Calculated properties

Li3ScTa2Ir3Ga2As [Imm2, orthorhombic] by HSE06 -> net moment per formula unit 0.00 μB
KNaBe2Sb2 [P-6m2] by r2SCAN -> total magnetic moment 0.00 μB per formula unit
K4BeSb2 [R-3m, rhombohedral] by r²SCAN+rVV10 -> net magnetic moment 0.00 μB/formula unit
Cs3Pd3In4Ga [P-6m2, hexagonal] by r²SCAN+rVV10 -> net moment per formula unit 0.00 μB
Ag2CuBrCl3 [R-3m, rhombohedral] by r2SCAN -> magnetic moment per formula unit 1.00 μB
TbTe3 [Cmcm, orthorhombic] by rev-vdW-DF2 (remark: 4f moments left out) -> magnetic moment per formula unit 0.00 μB
MnIr6AlB [F-43m, cubic] by r2SCAN -> net magnetic moment 0.00 μB per formula unit
RbNpBr6 [C2/m, monoclinic] by r²SCAN+rVV10 -> net moment 0.00 μB/formula unit
Ba2Pd2As [Immm, orthorhombic] by r2SCAN -> magnetic moment 0.00 μB per formula unit
As4S3 [R3m] by r²SCAN+rVV10 -> total moment μ_tot 0.00 μB per formula unit
MgAgAl [Amm2, orthorhombic] by r2SCAN -> total spin moment per formula unit 0.00 μB
Sc5GeS4 [I4/m, tetragonal] by r2SCAN -> total magnetic moment 0.00 μB/formula unit